V4MgO5 (space group C2/m, monoclinic) by r2SCAN+U => formation energy per atom -2.30 eV/atom
Al (space group Fm-3m) by r2SCAN => formation energy per atom 0.00 eV/atom
SnCa2SrS4 (space group R-3m, rhombohedral) by r2SCAN => formation energy per atom -1.91 eV/atom
PtLaGe2 (space group Cmcm, orthorhombic) by r2SCAN => formation energy per atom -1.01 eV/atom
LuSbSe (space group P4/nmm) by rev-vdW-DF2 => formation energy per atom -1.20 eV/atom
rock-salt LiF by PBE+D3(BJ) => formation energy per atom -3.04 eV/atom [experimental value: formation enthalpy -612.1 kJ/mol, or -3.172 eV/atom (cubic, 298 K)]
PbSrF6 (space group R-3, rhombohedral) by PBEsol => formation energy per atom -2.66 eV/atom
MoHgTe (space group P6_3/mmc, hexagonal), no spin by r2SCAN+rVV10 => formation energy per atom -0.12 eV/atom
CuSbF6 (space group R-3) by r2SCAN => formation energy per atom -2.18 eV/atom
matlockite (PbClF) (space group P4/nmm, tetragonal) by r2SCAN => formation energy per atom -2.04 eV/atom [experimental value: formation enthalpy -534.7 kJ/mol (298 K)]
AlN3Cl2 (space group C2/m, monoclinic) by r2SCAN+rVV10 => formation energy per atom -0.75 eV/atom
VMgNaO4 (space group Cmcm, orthorhombic) by r2SCAN => formation energy per atom -2.66 eV/atom
Mg2CoMnO4 (space group P2) by r2SCAN+U => formation energy per atom -2.31 eV/atom
Zr3O (space group R-3c, rhombohedral) by r2SCAN => formation energy per atom -1.52 eV/atom
HgCs2O2 (space group I4/mmm, tetragonal) by r2SCAN => formation energy per atom -1.16 eV/atom
MnLi2Cl5 (space group I4/m, tetragonal) by r2SCAN+U+rVV10 => formation energy per atom -1.54 eV/atom